DFT results

[RS-DDH] trigonal SrTiV2O8 (P-3m1), initial space group P-3: calculated minimum direct energy gap = 4.257 eV
[evGW@r2SCAN] rhombohedral Ag2ZrCl6 (R-3): calculated minimum direct energy gap = 5.644 eV
[r2SCAN meta-GGA] orthorhombic Cs2Te3 (Cmc2_1), -2% [100] uniaxial strain: calculated minimum direct energy gap = 0.955 eV
[rVV10] triclinic GeH3F2NOS (P-1), at 0.5 GPa: calculated minimum direct energy gap = 4.742 eV
[PBEsol+D3(BJ)] monoclinic ordered Cd0.25Hg0.25Zn0.5S (Cm), under uniaxial strain of +1.5% in the [010] direction, other dimensions fixed: calculated minimum direct energy gap = 0.848 eV
[PBEsol+D3(BJ)] C4H6As10 (P21/c): calculated minimum direct energy gap = 0.263 eV
[DD-r2SCANH] orthorhombic Ca4NPTe (Cmcm): calculated minimum direct energy gap = 2.174 eV
[PBEsol0] In2GaN3 (P-3m1), -0.75% uniaxial strain along [0001]: calculated minimum direct energy gap = 2.406 eV